First-principles data

Compound	Symmetry	Method	Shortest Cd–Br distance [Å]	Shortest Rb–Br distance [Å]	Shortest Cs–Br distance [Å]
Cs3RbCd2Br8	P-3m1	r²SCAN+rVV10	2.52	3.17	3.42